Simulation summary

[r2SCAN and r2SCAN+rVV10] Ba4OCl6 in P6_3mc (remark: signs depend on the cell's orientation): EO coefficient r13 = -0.50 pm/V, EO coefficient r33 = -0.38 pm/V, EO coefficient r51 = -0.25 pm/V
[r2SCAN] Y2WO6 in P2_12_12_1 (remark: signs depend on the cell's orientation): EO coefficient r63 = 3.52 pm/V, EO coefficient r41 = 2.55 pm/V, EO coefficient r52 = 0.88 pm/V
[r2SCAN and r2SCAN+rVV10] SrAg2SnSeS3 in P1 (remark: signs depend on the cell's orientation): EO coefficient r43 = -3.07 pm/V, EO coefficient r32 = -1.96 pm/V, EO coefficient r53 = -1.94 pm/V, EO coefficient r11 = 1.70 pm/V, EO coefficient r62 = -1.68 pm/V, EO coefficient r22 = 1.60 pm/V
[r2SCAN and r2SCAN+rVV10] Ag3TaS4 in P-43m (remark: signs depend on the cell's orientation): EO coefficient r41 = 0.29 pm/V
[r2SCAN and r2SCAN+rVV10] CdZnTeSe in Cc (remark: signs depend on the cell's orientation): EO coefficient r23 = -3.88 pm/V, EO coefficient r13 = 3.88 pm/V, EO coefficient r42 = -3.76 pm/V, EO coefficient r51 = 3.74 pm/V, EO coefficient r11 = 0.29 pm/V, EO coefficient r31 = 0.25 pm/V
[r2SCAN and r2SCAN+rVV10] MgInAlTe4 in I-4 (remark: signs depend on the cell's orientation): EO coefficient r63 = -4.95 pm/V, EO coefficient r41 = -3.98 pm/V, EO coefficient r13 = 1.32 pm/V, EO coefficient r51 = 1.27 pm/V
[r2SCAN] Li3NbO4 in I-43m (remark: signs depend on the cell's orientation): EO coefficient r41 = -1.08 pm/V
[r2SCAN] MgZnO2 in Pna2_1 (remark: signs depend on the cell's orientation): EO coefficient r33 = -3.27 pm/V, EO coefficient r23 = 1.34 pm/V, EO coefficient r13 = 1.22 pm/V, EO coefficient r42 = 1.06 pm/V, EO coefficient r51 = 1.05 pm/V
[r2SCAN] Y2ScInS6 in R3 (remark: signs depend on the cell's orientation): EO coefficient r33 = 2.86 pm/V, EO coefficient r22 = -1.42 pm/V, EO coefficient r11 = -0.60 pm/V, EO coefficient r13 = -0.45 pm/V, EO coefficient r41 = -0.31 pm/V, EO coefficient r51 = -0.14 pm/V
[r2SCAN] Ba2TiOF6 in Cc (remark: signs depend on the cell's orientation): EO coefficient r33 = 14.4 pm/V, EO coefficient r11 = -9.23 pm/V, EO coefficient r31 = -8.81 pm/V, EO coefficient r51 = 7.80 pm/V, EO coefficient r53 = -6.75 pm/V, EO coefficient r13 = 5.36 pm/V
[r2SCAN and r2SCAN+rVV10] WMo2Te6 in P3m1 (remark: signs depend on the cell's orientation): EO coefficient r33 = 0.36 pm/V, EO coefficient r22 = 0.11 pm/V, EO coefficient r51 = -0.03 pm/V, EO coefficient r13 = -0.02 pm/V
[r2SCAN] NaHSO4·H2O in Cc (remark: signs depend on the cell's orientation): EO coefficient r33 = 1.48 pm/V, EO coefficient r53 = -1.43 pm/V, EO coefficient r31 = -1.32 pm/V, EO coefficient r62 = -1.21 pm/V, EO coefficient r21 = -1.10 pm/V, EO coefficient r23 = 0.99 pm/V
[r2SCAN and r2SCAN+rVV10] In2SnTe4 in I-4 (remark: signs depend on the cell's orientation): EO coefficient r41 = -18.6 pm/V, EO coefficient r63 = -4.97 pm/V, EO coefficient r51 = -2.38 pm/V, EO coefficient r13 = -0.85 pm/V
[r2SCAN and r2SCAN+rVV10] Ag2InAlSe4 in I-4 (remark: signs depend on the cell's orientation): EO coefficient r41 = -3.64 pm/V, EO coefficient r63 = -3.31 pm/V, EO coefficient r51 = 1.58 pm/V, EO coefficient r13 = 1.48 pm/V
[r2SCAN] ZnTiN2 in Pna21 (remark: signs depend on the cell's orientation): EO coefficient r33 = 4.79 pm/V, EO coefficient r23 = -3.54 pm/V, EO coefficient r42 = -2.79 pm/V, EO coefficient r51 = -2.72 pm/V, EO coefficient r13 = -2.53 pm/V
[r2SCAN] Ba3SrMg2Si4O14 in Cm (remark: signs depend on the cell's orientation): EO coefficient r13 = -0.14 pm/V, EO coefficient r53 = -0.04 pm/V, EO coefficient r31 = 0.03 pm/V, EO coefficient r33 = 0.02 pm/V
[r2SCAN and r2SCAN+rVV10] Mg2Cd3Se5 in I-4m2 (remark: signs depend on the cell's orientation): EO coefficient r51 = 2.67 pm/V, EO coefficient r13 = 2.48 pm/V
[r2SCAN and r2SCAN+rVV10] ZnGa2Te3Se in P1 (remark: signs depend on the cell's orientation): EO coefficient r43 = 0.69 pm/V, EO coefficient r31 = 0.59 pm/V, EO coefficient r11 = 0.56 pm/V, EO coefficient r22 = 0.51 pm/V, EO coefficient r53 = 0.49 pm/V, EO coefficient r32 = 0.42 pm/V
[r2SCAN and r2SCAN+U] CoInTeO6 in P312 (remark: signs depend on the cell's orientation): EO coefficient r22 = 1.02 pm/V, EO coefficient r41 = -0.19 pm/V
[r2SCAN] LaAgTa2O7 in I-4m2 (remark: signs depend on the cell's orientation): EO coefficient r51 = -1.24 pm/V, EO coefficient r13 = -0.84 pm/V
[r2SCAN] Cu3TeS3F in R3m (remark: signs depend on the cell's orientation): EO coefficient r22 = -4.69 pm/V, EO coefficient r33 = -3.13 pm/V, EO coefficient r13 = 1.82 pm/V, EO coefficient r51 = 0.28 pm/V
[r2SCAN and r2SCAN+rVV10] BaAg2GeTeS3 in P1 (remark: signs depend on the cell's orientation): EO coefficient r51 = 2.98 pm/V, EO coefficient r22 = 2.94 pm/V, EO coefficient r52 = -2.75 pm/V, EO coefficient r31 = -1.58 pm/V, EO coefficient r42 = -1.45 pm/V, EO coefficient r21 = -1.36 pm/V
[r2SCAN] Ba3Pb2(BO3)3Cl in C222_1 (remark: signs depend on the cell's orientation): EO coefficient r52 = -0.96 pm/V, EO coefficient r41 = 0.46 pm/V, EO coefficient r63 = -0.20 pm/V
[r2SCAN] In3PO4 in P6_3 (remark: signs depend on the cell's orientation): EO coefficient r51 = 5.91 pm/V, EO coefficient r33 = 4.44 pm/V, EO coefficient r13 = 1.20 pm/V, EO coefficient r41 = 0.56 pm/V
[r2SCAN] FeGe4P4 in P1 (remark: signs depend on the cell's orientation): EO coefficient r22 = 2.47 pm/V, EO coefficient r11 = 1.46 pm/V, EO coefficient r33 = 1.03 pm/V, EO coefficient r12 = 1.01 pm/V, EO coefficient r32 = 0.91 pm/V, EO coefficient r61 = 0.82 pm/V
[r2SCAN and r2SCAN+rVV10] GaAl2Sb3 in Cc (remark: signs depend on the cell's orientation): EO coefficient r33 = -3.14 pm/V, EO coefficient r21 = -2.15 pm/V, EO coefficient r62 = -2.15 pm/V, EO coefficient r11 = 2.14 pm/V, EO coefficient r51 = 1.52 pm/V, EO coefficient r42 = 1.51 pm/V
[r2SCAN and r2SCAN+rVV10] Zn2TeSe in Cm (remark: signs depend on the cell's orientation): EO coefficient r11 = -3.09 pm/V, EO coefficient r23 = 2.56 pm/V, EO coefficient r42 = 2.54 pm/V, EO coefficient r53 = 1.80 pm/V, EO coefficient r31 = 1.80 pm/V, EO coefficient r33 = -1.35 pm/V
[r2SCAN] CsBe2(BO3)F2 in R32 (remark: signs depend on the cell's orientation): EO coefficient r11 = -0.42 pm/V, EO coefficient r41 = 0.06 pm/V
[r2SCAN] SrGa2As2O7 in R32 (remark: signs depend on the cell's orientation): EO coefficient r11 = -1.86 pm/V, EO coefficient r41 = 0.16 pm/V
[r2SCAN] Na2Ga2GeS6 in Fdd2 (remark: signs depend on the cell's orientation): EO coefficient r51 = -1.39 pm/V, EO coefficient r13 = -0.70 pm/V, EO coefficient r23 = 0.49 pm/V, EO coefficient r42 = 0.44 pm/V, EO coefficient r33 = 0.15 pm/V
[r2SCAN] LaNb3O9 in C2 (remark: signs depend on the cell's orientation): EO coefficient r61 = 57.0 pm/V, EO coefficient r22 = 41.9 pm/V, EO coefficient r43 = 26.1 pm/V, EO coefficient r32 = 19.2 pm/V, EO coefficient r12 = 11.3 pm/V, EO coefficient r63 = -10.8 pm/V
[r2SCAN] half-Heusler DyNiSb (remark: signs depend on the cell's orientation): EO coefficient r41 = 2.16 pm/V